Q: What does PET-OMAD-S (machine-learned potential) give for Ru₃B (Cmcm, orthorhombic)?
A: The unit cell volume (16 atoms) is 183.4 Å³.

Q: What does MACE-MPA-0 (machine-learned potential) give for AuAgHg₂ (Fm-3m, cubic)?
A: The unit cell volume (16 atoms) is 324.6 Å³.

Task: estimate the vdW-DF3-opt1 result for Mo₃Si₄Ge₂ (C2, monoclinic).
Answer: unit cell volume (Z = 2) 251.8 Å³

Q: What does DFT-PBEsol give for Sr₆AgPt (R-3, rhombohedral)?
A: The unit cell volume (hexagonal axes) is 1029 Å³ and the number of atoms in the cell is 24.

Task: estimate the DFT-PBEsol result for Ag₂AuSn (P3m1, trigonal).
Answer: unit cell volume 75.41 Å³, number of atoms in the cell 4 and volume per atom 18.85 Å³

Task: estimate the DFT-r2SCAN result for BaPdSc₂O₆ (P6₃/mcm, hexagonal).
Answer: unit cell volume (Z = 2) 318.4 Å³

Task: estimate the DFT-PBEsol result for CrB-type SrSi (Cmcm, orthorhombic).
Answer: unit cell volume 214.8 Å³ and number of atoms in the cell 8

Task: estimate the DFT-HSE06 result for CeRhP (I4₁md, tetragonal).
Answer: unit cell volume 223.4 Å³ and number of atoms in the cell 12

Task: estimate the r²SCAN+rVV10 result for TiMnTe4 (P-3m1).
Answer: unit cell volume (Z = 1) 163.5 Å³

Task: estimate the DFT-r2SCAN result for Rb₃LiPb₂F₉ (P-3m1, trigonal).
Answer: unit cell volume 267.0 Å³ and number of formula units Z 1

Q: What does r²SCAN+rVV10 give for Lu₄BiSb₃ (Pm-3m, cubic)?
A: The unit cell volume is 224.6 Å³ and the number of atoms in the cell is 8.

Task: estimate the DFT-r2SCAN result for Ni₃Pt (P6₃/mmc, hexagonal).
Answer: unit cell volume 95.52 Å³, number of formula units Z 2 and volume per atom 11.94 Å³

Task: estimate the SevenNet-0 (machine-learned potential) result for InGa₂AlO₆ (R3, rhombohedral).
Answer: unit cell volume (hexagonal axes) 312.1 Å³, number of formula units Z 3 and volume per atom 10.40 Å³

Task: estimate the DFT-PBEsol result for CdZn₅ (P-6m2, hexagonal).
Answer: unit cell volume (Z = 1) 92.16 Å³ and volume per atom 15.36 Å³

Task: estimate the DFT-r2SCAN result for AlB2-type ZrB₂ (P6/mmm, hexagonal).
Answer: unit cell volume 30.86 Å³ and number of formula units Z 1

Task: estimate the DFT-r2SCAN result for VPd₄Cu (Pmmm, orthorhombic).
Answer: unit cell volume (Z = 1) 84.96 Å³ and volume per atom 14.16 Å³